* ScAu6Bi [P4/mmm]: BEEF-vdW volume 20.7 A^3/atom
* NaSeO$_{4}$ [#2]: MACE-MPA-0 (machine-learned potential) volume 15.2 A^3/atom
* Zn$_{2}$SnCdTe$_{4}$ [#82], uniaxial strain ∥ [001]: +1.5%: PBEsol volume 33.2 A^3/atom
* LiTiRhSn [F-43m]: PBEsol volume 15.1 A^3/atom
* Cu3(TeO3)2Cl2 [C2/m]: r2SCAN+U+rVV10 volume 16.5 A^3/atom
* Ti$_{2}$GaCuS$_{6}$ [#146]: PBEsol volume 17.2 A^3/atom
* In$_{3}$Mg$_{5}$Sr$_{2}$ [#72]: r²SCAN volume 28.3 A^3/atom
* RhTi$_{3}$ [#63]: PET-OMat-S (machine-learned potential) volume 15.8 A^3/atom
* RaSr2RhO5 [Immm]: PBEsol volume 15.1 A^3/atom
* AlZn$_{2}$Au$_{4}$La [#166]: r²SCAN volume 19.2 A^3/atom
* In14SnSb [Amm2]: r²SCAN volume 27.0 A^3/atom
* TlNaKRbF$_{6}$ [#14]: r²SCAN volume 17.1 A^3/atom
* CuRh [#166]: MACE-MPA-0 (machine-learned potential) volume 13.3 A^3/atom
* Rh$_{2}$Fe$_{2}$Ba$_{2}$SbAs$_{3}$ [#5]: PBEsol volume 20.8 A^3/atom
* Ta3Tl [P4/mmm], at 1.5 GPa: HSE06 volume 18.7 A^3/atom
* PbZrSe3 [Amm2]: PBEsol volume 28.9 A^3/atom
* NiBa$_{2}$Sb$_{2}$ [#72]: r2SCAN+rVV10 volume 33.5 A^3/atom
* MgCd3Te4 [P-43m]: r2SCAN+rVV10 volume 34.3 A^3/atom
* BaTeS$_{3}$ [#62]: r²SCAN volume 29.1 A^3/atom
* PuPdS$_{2}$ [#14]: r²SCAN volume 19.6 A^3/atom
* MgCa$_{2}$Li$_{4}$Si$_{2}$N$_{6}$ [#12]: r²SCAN volume 10.7 A^3/atom
* AgK$_{2}$CsI$_{4}$ [#63]: r2SCAN+rVV10 volume 43.2 A^3/atom
* TiTaMn2 [P4/mmm]: r²SCAN volume 13.7 A^3/atom
* Sc$_{2}$AgCuS$_{4}$ [#17], m/n superlattice, m = 2, n = 2: r²SCAN volume 22.4 A^3/atom